Calculated properties

crystal, space group, theory, result
BaPdSe2, "Cmcm, orthorhombic", r²SCAN+rVV10, phonon band center 122 cm⁻¹; θD (from mean phonon frequency) 234 K; width of the largest phonon bandgap 0 cm⁻¹; zero-point energy (ZPE) 22.7 meV per atom; cV(298 K) 0.240 kJ/(kg K)
ordered W0.25Mo0.75Se0.5S1.5, "P-6m2, hexagonal", r²SCAN+rVV10, tungsten phonon band centre 173 cm⁻¹; molybdenum phonon band centre 243 cm⁻¹; selenium phonon band centre 198 cm⁻¹; sulfur phonon band centre 322 cm⁻¹
Hg-1223 (Hg-1223), -, r2SCAN, phonon band center 264 cm⁻¹; θD (from mean phonon frequency) 507 K; width of the largest phonon bandgap 0 cm⁻¹; zero-point energy (ZPE) 49.1 meV per atom; cV(298 K) 0.389 kJ/(kg K)
Ca2MoN3, P-1, r2SCAN, calcium phonon band centre 198 cm⁻¹; molybdenum phonon band centre 269 cm⁻¹; nitrogen phonon band centre 455 cm⁻¹